Calculated properties

When yttrium disulfide (YS<sub>2</sub>) (C2/m, no. 12) is calculated with r²SCAN, the G is 32.9 GPa, the E is 86.2 GPa, the Poisson ratio is 0.31, the mass per unit volume is 3.69 g/cm3, the bulk modulus −V(∂P/∂V) is 74.3 GPa and the universal anisotropic index is 0.91. As measured, YS2 (phase not stated) has a density of 4.35 g/cm³ (x-ray). We ran r²SCAN on Ni<sub>2</sub>Rh<sub>5</sub>Pt (I4/mmm, no. 139) and found that its net magnetization is 0.63 μ_B/atom. We ran r²SCAN on AgAlSi3O8 (P-1) and found that its electron effective mass m* is 0.55 m0. We ran r²SCAN on La<sub>4</sub>Ir<sub>3</sub>Ga<sub>16</sub> (P4/mmm, no. 123) and found that its real part of the dielectric function at 633 nm is 0.41 and its imaginary part of the dielectric constant at a wavelength of 633 nm is 27. We ran LAK on ZrTiOSe (P-6m2, no. 187) and found that its density of states N(E) averaged over approximately E<sub>F</sub> ± 0.2 eV is 0.694 states/eV per atom. We ran HSE06+SOC on holes in MgCdSn<sub>2</sub>P<sub>4</sub> (I-4, no. 82) and found that its absolute Seebeck coefficient S(T = 900 K) at doping level N = 1e+18 cm⁻³ is 701 μV K⁻¹, its absolute Seebeck coefficient S(T = 900 K) at doping level N = 1e+19 cm⁻³ is 503 μV K⁻¹, its absolute Seebeck coefficient S(T = 900 K) at doping level N = 1e+20 cm⁻³ is 309 μV K⁻¹ and its absolute Seebeck coefficient S(T = 900 K) at doping level N = 1e+21 cm⁻³ is 134 μV K⁻¹. We ran HSE06 on a substitutional carbon impurity at the silicon site in a-SiO (atomic ratio Si:O = 33.3:66.7) (site-averaged) (remark: this method failed its lab check; a learned potential made the glass; HSE06 spreads holes too much in silica) and found that its charge-state transition level (+/0) referenced to the VBM is 0.85 eV, its charge-state transition level (+/0) under the CBM is 6.64 eV, its charge-state transition level (−/2−) referenced to the VBM is 6.48 eV, its charge-state transition level (−/2−) under the CBM is 1.01 eV, its charge-state transition level (0/2−) referenced to the VBM is 6.86 eV and its charge-state transition level (0/2−) under the CBM is 0.63 eV. When Sb4Se3S3 (P21/m) is calculated with HSE06+SOC, the undoped thermopower S at 900 K with relaxation time inversely proportional to the DOS is -785 μV K⁻¹.